Experiment gives Ag2WO4 (phase not stated) a formation enthalpy of -221.2 kcal/mol (298 K). spinel silver tungstate was studied in r²SCAN+rVV10, where its formation energy equals -1.40 eV per atom.
Within r²SCAN, ZnCo2Y2 (space group P4/mbm) is found to have a formation energy of -0.10 eV per atom.
Within r²SCAN, Zr5FeRu4 (space group P4/mmm) is found to have a formation energy of -0.58 eV per atom.
2H-vanadium disulfide was studied in r²SCAN+rVV10, where its formation energy equals -1.05 eV per atom.
MgZnSn (space group P63/mmc) was studied in r²SCAN, where its formation energy equals 0.00 eV per atom.
Pt2Rh3Ca8 (space group Cmmm) was studied in r²SCAN, where its formation energy equals -0.51 eV per atom.
Within r²SCAN, Ni3Y2 (space group Fdd2) is found to have a formation energy of -0.34 eV per atom.
Within r²SCAN+rVV10, Rb3U2NpSe6 (space group C2/m) is found to have a formation energy of -1.68 eV per atom.
Ni4Zr2HfGe4 (space group Immm) was studied in BEEF-vdW (remark: doubtful: it includes the strain energy of another functional's geometry), where its formation energy equals -0.66 eV per atom.
Within PET-OMat-S (machine-learned potential), Ta2CrMn2Co (space group C2/m) is found to have a formation energy of -0.23 eV per atom.
NpPbCa2O6 (space group R3) was studied in r²SCAN, where its formation energy equals -2.83 eV per atom.
Within r²SCAN+rVV10, WSc2N4 (space group Imma) is found to have a formation energy of -1.48 eV per atom.